Computed values

amorphous N₁₇Ni₈₃; DFT (r2SCAN) (remark: a learned potential made the glass; some cells are partly ordered); vibrational entropy at 300 K 3.40 k_B per atom; zero-point energy 45.4 meV/atom
amorphous B₃₃Co₁₄Fe₅₃; DFT (r2SCAN) (remark: a learned potential made the glass); vibrational entropy at 300 K 2.67 k_B per atom; zero-point energy 56.9 meV/atom
amorphous Hf₀.₄₅Zr₀.₂₃Si₀.₁₈Al₀.₁₄OxNy (N/(N+O) = 0.23); r²SCAN+rVV10 (remark: a learned potential made the glass); vibrational entropy at 300 K 2.14 k_B per atom; zero-point energy 77.8 meV/atom
amorphous La₀.₅Sr₀.₅O₁.₂₅; r²SCAN+rVV10 (remark: a learned potential made the glass); vibrational entropy at 300 K 3.42 k_B per atom; zero-point energy 44.3 meV/atom
amorphous Ni44Ta31B18P7; DFT (r2SCAN) (remark: a learned potential made the glass); vibrational entropy at 300 K 3.42 k_B per atom; zero-point energy 45.2 meV/atom
amorphous Ge36Te35Se29; r²SCAN+rVV10 (remark: a learned potential made the glass); vibrational entropy at 300 K 5.22 k_B per atom; zero-point energy 24.1 meV/atom
amorphous Zr58Hf27La15 oxide; r²SCAN+rVV10 (remark: a learned potential made the glass); vibrational entropy at 300 K 2.43 k_B per atom; zero-point energy 65.5 meV/atom
amorphous Si₀.₆₉Al₀.₂Zr₀.₁₁OxNy (N/(N+O) = 0.31); r²SCAN+rVV10 (remark: a learned potential made the glass); vibrational entropy at 300 K 1.59 k_B per atom; zero-point energy 100 meV/atom
amorphous Sb46Ge13Se41; r²SCAN+rVV10 (remark: a learned potential made the glass); vibrational entropy at 300 K 5.34 k_B per atom; zero-point energy 22.3 meV/atom
amorphous Hf₀.₈₂Y₀.₁La₀.₀₈O₁.₉₁; r²SCAN+rVV10 (remark: a learned potential made the glass); vibrational entropy at 300 K 2.51 k_B per atom; zero-point energy 65.4 meV/atom
amorphous Ga₀.₄₆Sn₀.₄₄Zn₀.₁O₁.₆₇; r²SCAN+rVV10 (remark: a learned potential made the glass); vibrational entropy at 300 K 2.35 k_B per atom; zero-point energy 69.1 meV/atom
amorphous B₂₄Fe₆₁Si₁₅; DFT (r2SCAN) (remark: a learned potential made the glass); vibrational entropy at 300 K 2.71 k_B per atom; zero-point energy 55.2 meV/atom
amorphous B₃₉C₆₁ (ρ = 3.122 g/cm³); r²SCAN+rVV10 (remark: a learned potential made the glass; the glass is under strong stress); vibrational entropy at 300 K 0.580 k_B per atom; zero-point energy 154 meV/atom
amorphous Hf₀.₇₇Ti₀.₁₂Si₀.₁₁O₂; r²SCAN+rVV10 (remark: a learned potential made the glass); vibrational entropy at 300 K 2.32 k_B per atom; zero-point energy 72.6 meV/atom
amorphous Si₀.₇₂Ca₀.₁₇Y₀.₁₁OxNy (N/(N+O) = 0.2); r²SCAN+rVV10 (remark: a learned potential made the glass); vibrational entropy at 300 K 1.79 k_B per atom; zero-point energy 95.2 meV/atom
amorphous Mo₁₁Nb₁₃Ni₁₄W₆₂; DFT (r2SCAN) (remark: a learned potential made the glass; some cells are partly ordered); vibrational entropy at 300 K 4.35 k_B per atom; zero-point energy 28.0 meV/atom